Gd₂CuO₄ (I4/mmm) by DFT-r2SCAN => hydrostatic bulk modulus 153 GPa
BaCa3Te4 (Cmmm) by DFT-HSE06 => density 4.518 g/cm³, mean distance to the nearest neighbour 3.225 Å, lattice constant a 9.282 Å, lattice constant b 13.12 Å, lattice constant c 4.637 Å, mean distance from the Te site to its 6 nearest neighbours 3.282 Å
PrOBr (P4/nmm), 300 K by r2SCAN+rVV10 => cubic forces at classical thermal displacements percent of harmonic 14, four phonon percent of heat carrying phonons scattering 10, tunnelling percent of conductivity 2
Cu₂MgSiS₄ (Pmn2₁), magnesium 2p core state, reference: magnesium, in space group 194 by DFT-r2SCAN => binding energy from the valence band top 50.68 eV, binding energy shift 1.18 eV, initial state part of the shift -0.12 eV, screening part of the shift 1.31 eV
WS₂ (P-6m2), Fe dopant on a W site, 2h (1/3, 2/3, z) site with z = 0.32 by r2SCAN+rVV10 with HSE06 band edges (remark: further charges may be stable) => unpaired electrons (charge +1) 1, unpaired electrons (charge -1) 3
Hf₂ZrCo₄Ge₂Si₂ (Immm) by DFT-r2SCAN => bulk modulus 189 GPa
PuPd₂Si₂ (I4/mmm) by DFT-HSE06 => calculated band gap 0.00 eV
SrMg9Pt2 (I41/amd) by DFT-r2SCAN => unscreened plasma energy of free electrons 3.44 eV, least unscreened plasma energy over polarisations 3.18 eV, lowest plasmon 10.83 eV, plasmonic quality −ε1/ε2 at 633 nm 1.1, sunlight absorbed by an opaque piece 25 %, daylight through a 10 nm film 31 %
Y2AsTe (P63/mmc) by r2SCAN+rVV10 => elastic constant (C11) 127 GPa, elastic constant (C12) 44.1 GPa, elastic constant (C13) 52.7 GPa, elastic constant (C33) 133 GPa, elastic constant (C44) 64.8 GPa
Ag₂InGaS₄ (I-4) by DFT-r2SCAN => electron mass (in the ab plane) 0.18 m_e, electron mass (along c) 0.16 m_e
La₂Rh₃CuAs₄ (P-4m2) by DFT-r2SCAN => interband ε2 (3 eV) 12, interband ε2 (5 eV) 8.5
Bi₆TiO₈(PO₄)₂ (C2) by DFT-r2SCAN => mean Bader basin volume (Bi) 18.4 Å³, mean Bader basin volume (Ti) 7.0 Å³, mean Bader basin volume (P) 2.9 Å³, mean Bader basin volume (O) 13.9 Å³